With r2SCAN meta-GGA, we obtain for intermetallic Y₄PdAu₂Zn in R-3m, #166 a mass density of 8.483 g cm⁻³, a mean nearest-neighbor separation of 3.039 Å, a cell parameter a of 5.034 Å, a c of 24.65 Å and a mean bond length between the Au site and its 14 nearest neighbours of 3.290 Å.

Calculations on intermetallic Cr₈Sn in I4/mmm, #139 with DFT (PBEsol) yield a mass density of 8.012 g cm⁻³, a mean nearest-neighbor separation of 2.344 Å, a cell parameter a of 7.309 Å, a c of 4.149 Å and a mean bond length between the Cr site and its 12 nearest neighbours of 2.605 Å.

With r2SCAN meta-GGA, we obtain for Sc2RhCu in Fm-3m a mass density of 6.344 g cm⁻³, a mean nearest-neighbor separation of 2.793 Å, a cell parameter a of 6.451 Å and a mean bond length between the Rh site and its 8 nearest neighbours of 2.793 Å.

Calculations on intermetallic K₂SrIn in P4/mmm, #123 with r2SCAN meta-GGA yield a mass density of 2.286 g cm⁻³, a mean nearest-neighbor separation of 3.823 Å, a cell parameter a of 4.187 Å, a c of 11.63 Å and a mean bond length between the K site and its 13 nearest neighbours of 4.202 Å.

With r2SCAN meta-GGA, we obtain for Ni₆CuAgSnPb₁₁ in Pm, #6 a mass density of 11.06 g cm⁻³, a mean nearest-neighbor separation of 2.694 Å, a cell parameter a of 7.725 Å, a lattice constant b of 4.396 Å, a c of 13.15 Å and an angle between the a and c axes of the conventional cell of 100.9 deg.

Calculations on barium magnesium silicide (Ba₂Mg₃Si₄) in C2/m, #12 with r2SCAN meta-GGA yield a mass density of 3.50 g cm⁻³, an energy relative to competing phases of -3 meV atom⁻¹, a cohesive energy E_c of 3.51 eV atom⁻¹ and a DOS at the Fermi level of 0.17 per eV per atom.

Calculations on scandium zirconium nitride (Sc₂Zr₃N₄) in P-3m1, #164 with r2SCAN meta-GGA yield a mass density of 5.89 g cm⁻³.

With r2SCAN meta-GGA, we obtain for Ga₃Bi₃TeSe₅ in Cm, #8 a mass density of 6.889 g cm⁻³, a mean nearest-neighbor separation of 2.858 Å, a cell parameter a of 7.377 Å, a lattice constant b of 12.78 Å, a c of 7.388 Å and an angle between the a and c axes of the conventional cell of 109.9 deg.

With r2SCAN meta-GGA, we obtain for AgRh(PO₄)₂ in P-1, #2 a mass density of 4.60 g cm⁻³.

With r2SCAN meta-GGA, we obtain for TaZrSi4 in Cm a mass density of 6.159 g cm⁻³, a mean nearest-neighbor separation of 2.603 Å, a cell parameter a of 9.544 Å, a lattice constant b of 2.820 Å, a c of 8.529 Å and an angle between the a and c axes of the conventional cell of 115.4 deg.

With r²SCAN+rVV10, we obtain for amorphous Hf95Al5 oxide (remark: a learned potential made the glass) a ρ of 9.187 g cm⁻³, a Young's modulus (Y) of 157.442 GPa, a mean coordination of the cations of 6.340, a mean bond distance of 2.095 Å and a formation energy per atom of -3.704 eV atom⁻¹.

Calculations on SrReO3 in Cmc21 with r2SCAN meta-GGA yield a mass density of 8.42 g cm⁻³, an energy relative to competing phases of 79 meV atom⁻¹ and a cohesive energy E_c of 5.87 eV atom⁻¹.